DFT results

Crystal & Space group & System & Functional & Result & expt. \\
\hline
Ga2SnTe & I-42d, no. 122 & - & the study of doping limits (r2SCAN+rVV10, against HSE06's band edges) & lowest Fermi level attainable by p-type doping, referenced to the VBM -0.16 eV; n-type doping limit below the CBM 0.167 eV & - \\
La4InSbS9 & P41212, no. 92 & structure from r2SCAN relaxation & B3LYP & computed band-gap energy 3.6 eV & optical gap 2.07 eV \\
YCu2Si2 (101) surface & I4/mmm, no. 139 & outermost layer Y, subsurface Cu and, on the other side, outermost layer Cu, subsurface Si & r2SCAN & surface energy averaged over both terminations 1.78 J/m^2; mean tensile surface stress τ (in-plane average) 0.8 N/m & - \\
Nd3B2N4 & Immm, no. 71 & - & r2SCAN & minimum boron–nitrogen bond distance d_min 1.47 Å; minimum neodymium–nitrogen bond distance d_min 2.48 Å & - \\